First-principles data

MgAuSb (F-43m) | r²SCAN+D3(BJ) | unit cell volume (12 atoms): 266.8 Å³
tetragonal Rh2Au2CS (P4mm, No. 99) | rev-vdW-DF2 | unit cell volume: 95.38 Å³ | number of formula units Z: 1 | volume per atom: 15.90 Å³
orthorhombic Au2SiSe3 (Imm2, No. 44) | r²SCAN+SOC | unit cell volume (12 atoms): 291.5 Å³
tetragonal LaAgIn5 intermetallic (P4/mmm, No. 123) | LDA | unit cell volume (7 atoms): 167.6 Å³
hexagonal barium molybdenum nitride Ba2MoN2 (P63/m, No. 176) | r²SCAN+rVV10 | unit cell volume (Z = 6): 677.7 Å³
V4NbC4 (I4/m) | HSEsol+SOC | unit cell volume: 178.7 Å³ | number of atoms in the cell: 18
orthorhombic lead tin titanium oxide Pb2SnTiO6 (Amm2, No. 38) | PBE+U | unit cell volume: 299.2 Å³ | number of atoms in the cell: 20 | volume per atom: 14.96 Å³
CuAl2-type Ta2Ni | HSE06 | unit cell volume: 185.4 Å³ | number of atoms in the cell: 12
monoclinic NiSn(SO4)2 (C2/m, No. 12) | r²SCAN+U | unit cell volume: 307.2 Å³ | number of atoms in the cell: 24 | volume per atom: 12.80 Å³
cubic lutetium zirconium selenide Lu2Zr2Se7 (Fd-3m, No. 227) | HSE06 | unit cell volume: 2339 Å³ | number of formula units Z: 8
triclinic lead mercury iodide PbHg2I6 (P1, No. 1) | optB86b-vdW | unit cell volume (9 atoms): 370.2 Å³
rhombohedral NaSbSe2 (R-3m, No. 166) | SevenNet-0 (machine-learned potential) | unit cell volume (hexagonal axes, Z = 3): 319.4 Å³ | volume per atom: 26.61 Å³